Computed values

Crystal & Space group & Case & Theory & Result \\
\hline
K$_{2}$O$_{6}$SnW & Fm-3m & - & DFT-r2SCAN & calculated direct band gap 3.385 eV \\
As$_{2}$F$_{9}$Tl$_{3}$ & P-3m1 & - & DFT-HSE06 & calculated E$_{g}$ 3.60 eV \\
BiLaO$_{4}$ & P2$_{1}$/c & free carriers (electrons) & HSE06 + spin-orbit coupling & thermoelectric power at 300 K and a carrier density of 1e+18 cm⁻³ -421 μV K⁻¹; thermoelectric power at 300 K and a carrier density of 1e+19 cm⁻³ -230 μV K⁻¹; thermoelectric power at 300 K and a carrier density of 1e+20 cm⁻³ -81 μV K⁻¹; thermoelectric power at 300 K and a carrier density of 1e+21 cm⁻³ -29 μV K⁻¹ \\
GeS$_{4}$Zn$_{3}$ & Pmm2 & - & SevenNet-l3i5 (machine-learned potential) & lowest zone-centre optic mode frequency (negative when imaginary) 31.53 cm⁻¹ \\